Computed values

In3AlN4 (space group P-43m) was studied in DFT-r2SCAN, where its mean linear thermal expansivity at 300 K equals 3.652 10⁻⁶/K, its average Grüneisen parameter at 300 K equals 0.792, its isobaric heat capacity at 300 K equals 147.76 J/(mol K) and its entropy S at T = 298.15 K equals 152.88 J/(mol K).
Within DFT-PBEsol, Sn3CaSe4 (space group Pm-3m) is found to have a mean linear thermal expansivity at 300 K of 22.89 10⁻⁶/K, an average Grüneisen parameter at 300 K of 2.494, an isobaric heat capacity at 300 K of 204.96 J/(mol K) and an entropy S at T = 298.15 K of 358.64 J/(mol K).
Within DFT-PBEsol, AlRu4Ge3 (space group Im-3m) is found to have a mean linear thermal expansivity at 300 K of 9.965 10⁻⁶/K, an average Grüneisen parameter at 300 K of 2.455, an isobaric heat capacity at 300 K of 190.32 J/(mol K) and an entropy S at T = 298.15 K of 236.24 J/(mol K).
Within PET-OMAD-S (machine-learned potential), Li4Al4SiGe3 (space group P-43m) is found to have a mean linear thermal expansivity at 300 K of 13.42 10⁻⁶/K, an average Grüneisen parameter at 300 K of 1.154, an isobaric heat capacity at 300 K of 265.0 J/(mol K) and an entropy S at T = 298.15 K of 289.2 J/(mol K).